[r²SCAN+rVV10] ZnCs3Br5 in No. 140: average partial charge on cesium by Bader partitioning = 0.85 e, average partial charge on zinc by Bader partitioning = 1.01 e, average partial charge on bromine by Bader partitioning = -0.71 e
[DFT-HSE06] WCrCN (11-20) surface in No. 156, 7.0 Å film: work function Φ = 4.75 eV
[r²SCAN shifted to the HSE06 gap] Mg3K2F8 in No. 12: long-wavelength refractive index = 1.35, ε_inf = 1.82, refractive index at 589 nm = 1.35, birefringence in the long-wavelength limit = 0.001, Δn(589 nm) = 0.001, ν_d = 120
[DFT-r2SCAN] Th6RuSn2 in P-62m: ħω_p = 2.63 eV, r.m.s. Fermi speed = 2.94 ×10⁵ m/s, λ × ρ_0 = 22.7 ×10⁻¹⁶ Ω m², smallest intraband plasma frequency = 2.09 eV, max. plasma freq. = 3.47 eV, ρλ along the most favorable axis = 13.7 ×10⁻¹⁶ Ω m²
[r²SCAN+U] Fe6O7F5 in C2: rms vibrational amplitude of iron along a single axis at T = 0 K = 0.039 Å, rms vibrational amplitude of oxygen along a single axis at T = 0 K = 0.056 Å, rms vibrational amplitude of fluorine along a single axis at T = 0 K = 0.060 Å
[DFT-r2SCAN] VPtSe2Te2, sheet, on the lattice of TaPtSe2Te2: electronic DOS in a window of about ±0.2 eV centered on the Fermi energy = 0.234 states/eV per atom, spin polarization ratio near the Fermi energy = 23.20 %, maximum spin magnetic moment on a single atom = 1.373 μ_B
[r²SCAN+rVV10] GaAs (110) covered by NbIr3 (110) (remark: this method failed a lab check: work of separation): work of separation per unit area = 3.29 J/m^2
[r²SCAN+rVV10] ZrScCa2Sb4 in No. 10: volume-normalized absorption cross section of a small nanosphere in water (400–700 nm) = 17 μm²/μm³, volume-normalized absorption cross section of a small nanosphere in water (700–1350 nm) = 7.6 μm²/μm³
[r²SCAN+U+rVV10] NiTlCsI4 in No. 11: EFG tensor eigenvalue V_zz for Ni = 4.15 ×10²¹ V/m², Ni-site field-gradient asymmetry parameter = 0.42, magnitude of C_Q(Ni) = 16.3 MHz, highest Ni NQR frequency = 8.36 MHz
[DFT-r2SCAN] tetragonal iron disilicide (110) surface, 11.4 Å film: mean nearest-neighbor separation = 2.282 Å, slab thickness between the outermost nuclei = 9.748 Å, shortest interatomic contact = 2.234 Å
[r²SCAN + SOC] Co2Ta2Ti3 in No. 12: spin-only magnetisation = 0.06 T
[r²SCAN+rVV10] Ba6Sb2N in No. 64: EFG tensor eigenvalue V_zz for Sb = 6.17 ×10²¹ V/m², Sb-site field-gradient asymmetry parameter = 0.63, magnitude of C_Q(Sb) = 81.0 MHz, highest Sb NQR frequency = 22.8 MHz, EFG tensor eigenvalue V_zz for N = 1.77 ×10²¹ V/m², N-site field-gradient asymmetry parameter = 0.99
[r²SCAN+rVV10] W3Te2Se2S2 in No. 156: ΔE_f = -0.47 eV/atom
[GFN1-xTB (tight binding)] Ge5Si7C4 in Pm, at 10 GPa: electronic DOS in a window of about ±0.4 eV centered on the Fermi energy = 0.103 states/eV per atom
[r²SCAN+rVV10] BiInS3 in Pnma, self-trapped hole: energy gain of the trapped state over the delocalized state = 0.04 eV, level energy relative to the VBM (E − E_VBM) = 0.47 eV, distortion energy E_dist = 0.43 eV, barrier height for site-to-site hopping = 0.04 eV
[r²SCAN + SOC] strontium aluminate (SrAl2O4) in No. 4, free holes (remark: The holes are so heavy that they may hop rather than move in bands, which the calculation assumes): Seebeck coefficient at 300 K and a carrier concentration of 1e+18 cm⁻³ = 686 μV K⁻¹, Seebeck coefficient at 300 K and a carrier concentration of 1e+19 cm⁻³ = 488 μV K⁻¹, Seebeck coefficient at 300 K and a carrier concentration of 1e+20 cm⁻³ = 292 μV K⁻¹, Seebeck coefficient at 300 K and a carrier concentration of 1e+21 cm⁻³ = 112 μV K⁻¹
[DFT-r2SCAN] ZrCaTeO6 in No. 163: energy above the hull (EAH) = 43 meV/atom, atomization energy per atom = 5.53 eV/atom, calculated density = 4.79 g cm⁻³, formation energy with SOC = -2.511 eV/atom
[r²SCAN with hybrid band edges] a-Al0.9Er0.1O1.5 gate dielectric on GaN (remark: a learned potential made the glass; 4f levels left out): ΔE_v (GaN relative to Al0.9Er0.1O1.5) = 1.456 eV
[DFT-r2SCAN] AgCu2NiSc4 in No. 166: computed VBM–CBM gap = 0.00 eV
[DFT-r2SCAN] Ba2PtAmO6 in C2/m: energy above the hull (EAH) = 0.0 meV/atom, atomization energy per atom = 5.33 eV/atom, calculated density = 9.05 g cm⁻³, formation energy with SOC = -2.475 eV/atom
[r²SCAN+rVV10 and r²SCAN] Bi2MgF12 in P-1: conduction-band Fröhlich electron–phonon coupling constant = 4.19, binding energy of the electron polaron = 184 meV, polaron-renormalized electron effective mass = 2.6 m₀, hole Fröhlich coupling constant = 13.7, mean energy of the longitudinal polar phonons = 41 meV
[OFR2] LaOs2Cd2C in P4/mmm: electronic DOS in a window of about ±0.2 eV centered on the Fermi energy = 0.636 states/eV per atom
[DFT-HSE06] boron arsenide (BAs), O hopping between interstitial positions, zinc-blende, net charge 0 (remark: In earlier runs, with structures that HSE06 relaxed itself, its barrier was 2.33 eV, so r2SCAN's may not suit this or the later methods; this method missed its lab check): ΔE_m for three-dimensional migration = 2.54 eV
[DFT-r2SCAN] Pt2Zn in Pnma: spectral width of the indefinite-permittivity range = 0.00 eV, ⟨ε_2^inter⟩ (800–2500 nm) = 58